First-principles data

* Eu2B5O9Br [Pnn2]: r2SCAN energy separation to the next valence band of the same spin 0.00 eV
* manganese(II) hexacyanoruthenate(II) [P-31m]: r2SCAN energy separation to the next valence band of the same spin 0.00 eV
* CaFe3O5 [Cmcm]: r2SCAN+U energy separation to the next valence band of the same spin 0.00 eV
* Rb2Mn2InCl7 [I4/mmm]: r2SCAN+U+rVV10 energy separation to the next valence band of the same spin 0.00 eV
* ZnMnGe2O6 [P2_1/c]: r2SCAN+U energy separation to the next valence band of the same spin 0.00 eV
* CoTcO5 [C2/c]: r2SCAN+U energy separation to the next valence band of the same spin 0.38 eV
* EuMnOSe [Cmc2_1]: r2SCAN energy separation to the next valence band of the same spin 0.00 eV
* FrGd2F7 [Cmmm]: r2SCAN energy separation to the next valence band of the same spin 0.00 eV
* TcH6F12 [R-3]: r2SCAN+rVV10 energy separation to the next valence band of the same spin 2.37 eV, separation of the valence-band edges of the two spin channels 2.40 eV
* GdInI [P-3m1]: r2SCAN+rVV10 energy separation to the next valence band of the same spin 0.19 eV
* C3H6Cl4CuN2O [P21/c]: r2SCAN+rVV10 energy separation to the next valence band of the same spin 0.08 eV
* GdOAt [P4/nmm]: r2SCAN+rVV10 energy separation to the next valence band of the same spin 0.06 eV